Computed values

| Crystal | Space group | Theory | Result |
|---|---|---|---|
| YAuGe | P63mc | r2SCANh | cell volume V 124.9 Å³; number of formula units Z 2 |
| WSTe | R3m | PBE+D3(BJ) | cell volume V (hexagonal axes) 185.1 Å³; number of formula units Z 3 |
| Pt7Pb | Fm-3m | PBEsol | cell volume V 508.9 Å³; number of atoms in the cell 32; volume per atom 15.90 Å³ |
| GaAlTeO6 | P-42_1m | HSE06 | cell volume V (18 atoms) 179.1 Å³ |